First-principles data

r2SCAN+D4+SOC predicts that the (010) surface of BaMgS2 (space group Pmmn) (12.5 Å film) has a surface IP of 4.79 eV. DFT-r2SCAN gives PdCuAu (space group I4mm) a resistivity–mean free path product along the worst axis of 11.1 ×10⁻¹⁶ Ω m². optB88-vdW gives HfZrPtCo (space group F$\bar{4}$3m) a V/N of 17.3 Å³/atom. DFT-r2SCAN gives Ca2CuZn4Si3 (space group P-4m2) an electric field gradient V$_{zz}$ at Ca of -1.25 ×10²¹ V/m², a Ca quadrupolar asymmetry parameter η$_{Q}$ of 0.84, an unsigned quadrupole coupling constant (QCC) of Ca of 1.23 MHz, a highest zero-field quadrupole resonance frequency of the Ca nuclei of 0.244 MHz, an electric field gradient V$_{zz}$ at Cu of -1.75 ×10²¹ V/m² and a Cu quadrupolar asymmetry parameter η$_{Q}$ of 0.00. r2SCAN+rVV10 gives Pbca ZnSb(010) on P63/m Ba4Ta2O9(10-10) a work of separation of 0.41 J m⁻², a shortest interfacial contact distance of 1.88 angstrom and an interfacial dipole of 1.66 eV. DFT-PBEsol predicts that Cs4GaBr5 (space group I4) has an elastic tensor component C$_{33}$ of 27.49 GPa, an elastic tensor component C$_{44}$ of 2.67 GPa, an isotropic Poisson ratio (VRH) of 0.304, a polycrystalline longitudinal sound velocity of 2.227 km/s, a polycrystalline transverse sound velocity of 1.182 km/s and an elastic Debye temperature θ$_{D}$ of 112.2 K. an optimally tuned hybrid (PBE-based, with a spin-orbit correction) predicts that CuPS$_{3}$ (space group P4$_{2}$/mnm) has a calculated lowest direct band gap minus fundamental band gap from the optimally tuned hybrid of 0.14 eV. DFT-r2SCAN gives Mn2FeSn (space group Imm2) a 11 component of the elastic stiffness tensor in Voigt notation of 102 GPa, a 12 component of the elastic stiffness tensor in Voigt notation of 68.5 GPa, a 13 component of the elastic stiffness tensor in Voigt notation of 89.3 GPa, a 22 component of the elastic stiffness tensor in Voigt notation of 159 GPa, a 23 component of the elastic stiffness tensor in Voigt notation of 72.9 GPa and a 33 component of the elastic stiffness tensor in Voigt notation of 123 GPa. PBEsol+DMFT predicts that Pt5Ni4Co (space group P4/mmm) (+3.6% shear strain between [110] and [001]) has a maximum long-time d-shell magnetic moment in the paramagnetic phase of 1.226 μ_B, a largest instantaneous d-electron local moment of 1.774 μ_B and a quasiparticle mass renormalisation of 1.914. DFT-r2SCAN predicts that α-samarium sesquisulfide has a m$_{e}$* along c of 0.39 m_e, an effective mass of electrons along the crystallographic b axis of 0.39 m_e and an electron effective mass along [100] of 0.42 m_e. r2SCAN+rVV10 gives Sr$_{4}$SCl$_{6}$ (space group P4$_{2}$/nmc) a calculated E$_{g}$ (direct) of 4.56 eV. DFT-r2SCAN predicts that Sc5Mg4Zr (space group P4/mmm) has a 11 component of the elastic stiffness tensor in Voigt notation of 90.4 GPa, a 12 component of the elastic stiffness tensor in Voigt notation of 27.3 GPa, a 13 component of the elastic stiffness tensor in Voigt notation of 51.3 GPa, a 33 component of the elastic stiffness tensor in Voigt notation of 55.2 GPa, a 44 component of the elastic stiffness tensor in Voigt notation of 62.9 GPa and a 66 component of the elastic stiffness tensor in Voigt notation of 33.2 GPa. DFT-r2SCAN gives Zr$_{2}$Ta$_{3}$Ge$_{4}$ (space group P2$_{1}$/c) an E$_{form}$ of -0.68 eV atom⁻¹. PET-OMat-S (machine-learned potential) gives Ti$_{2}$Mo$_{5}$CrN$_{8}$ (space group P3m1) an elastic tensor component C$_{44}$ of 184.8 GPa and an isotropic Poisson ratio (VRH) of 0.251. DFT-r2SCAN gives La4Sn2P (space group C2/m) an orbital-resolved DOS at E$_{F}$ for La 5d (eV⁻¹ per La atom) of 0.90, an orbital-resolved DOS at E$_{F}$ for La 4f (eV⁻¹ per La atom) of 0.068, an orbital-resolved DOS at E$_{F}$ for Sn 5s (eV⁻¹ per Sn atom) of 0.013, an orbital-resolved DOS at E$_{F}$ for Sn 5p (eV⁻¹ per Sn atom) of 0.18 and an orbital-resolved DOS at E$_{F}$ for P 3p (eV⁻¹ per P atom) of 0.096. DFT-HSE06 predicts that a Si-site vacancy (VSi) in InSiTe$_{3}$ (space group C2/m) (remark: further charges may be stable) has a transition level ε(+2/0) measured from the VBM of 0.68 eV, a transition level ε(+2/0) measured down from the CBM of 0.42 eV, a transition level ε(0/−2) measured from the VBM of 1.04 eV and a transition level ε(0/−2) measured down from the CBM of 0.06 eV.